Calculations on Sc2TiNbGe2 (#115) (-1.5% isotropic strain within the (001) plane) with PET-OMAD-S (machine-learned potential) yield an energy relative to the unstrained cell of 4.714 meV/atom and a mean in-plane stress, positive in tension of -2.787 GPa. With DFT-PBEsol, we obtain for rhombohedral In2O3 (uniaxially strained by -3% along [1-100]) an energy relative to the unstrained cell of 6.989 meV/atom and a uniaxial stress, positive in tension of -5.612 GPa. With PET-OMAD-S (machine-learned potential), we obtain for Cd2OTe (#122) (+1.5% isotropic strain within the (100) plane) an energy relative to the unstrained cell of 1.092 meV/atom and a mean in-plane stress, positive in tension of 0.553 GPa. Calculations on TaW5Mo (#42) (-3% isotropic strain within the (001) plane) with DFT-r2SCAN (remark: doubtful) yield an energy relative to the unstrained cell of 50.33 meV/atom.